Calculated properties

Within r²SCAN with HSE06 band edges, a chlorine-for-oxygen substitution (Cl_O) in witherite (BaCO3) in Pnma (site 4c at 0.09 0.25 0.6, in the growth that favours it most) is found to have an E_f(q = +1, E_F = E_VBM) of -0.27 eV, an E_f(q = 0, E_F = E_VBM) of 2.67 eV and an E_f(q = -1, E_F = E_VBM) of 6.34 eV.